Computed values

formula & space group & system & method & remark & result \\
\hline
orthorhombic YPtGa₄ & Cmcm & - & r2SCAN & - & ⟨V_Bader⟩(Y) 15.8 Å3; ⟨V_Bader⟩(Pt) 23.2 Å3; ⟨V_Bader⟩(Ga) 17.4 Å3 \\
monoclinic Ta₃Si₄Ge₂ & C2 & - & PET-OMAD-S (machine-learned potential) & - & Voigt–Reuss–Hill shear modulus 120.8 GPa; E_Hill 294.1 GPa; Poisson's ratio (Voigt–Reuss–Hill average) 0.217; aggregate compressional wave velocity VP 5.791 km/s; speed of sound (shear waves, polycrystal) 3.481 km/s; Debye temperature derived from elastic moduli 466.7 K \\
barium chlorapatite (Ba₅(PO₄)₃Cl) & - & - & r2SCAN & - & valence-band separation Ev1 − Ev2 0.00 eV \\
rhombohedral Sc₃GaO₆ & R3̄ & lead replacing scandium (Pb_{Sc}), substituted fraction x = 1/12 & TM & - & total spin moment ms of the cell 1 μ_B; highest spin magnetic moment among all atomic sites 0.279 μ_B \\
monoclinic CoF₃ & C2/c & - & r2SCAN+U & - & elastic constant C44 54.9 GPa; elastic constant C55 59.0 GPa; elastic constant C66 19.4 GPa; elastic constant C15 29.5 GPa; elastic constant C25 -27.0 GPa; elastic constant C35 0.3 GPa \\
Y2Hf2O5Se2 & I4/mmm & Se vacancy, in the growth that favours it most & r2SCAN with HSE06 band edges & further charges may be stable & energy of defect formation with the Fermi level at the gap centre 1.15 eV \\
MoTe2 & P63mc & - & r2SCAN+rVV10 shifted to the HSE06 gap & - & theoretical absorption onset relative to the band gap 0.15 eV; direct-transition absorption onset at α = 10 × 10⁴ cm⁻¹ 1.50 eV; α_dir(589 nm) 31 per μm; ideal solar cell efficiency η (thickness L = 0.5 μm, direct absorption) 28.5 % \\
monoclinic C₂H₈N₂ & P2₁/c & at 3 GPa & HSE06+BSE & - & lowest direct exciton binding energy 0.741 eV; optical gap (lowest bright exciton) 5.405 eV; n_BSE(589 nm) 1.738 \\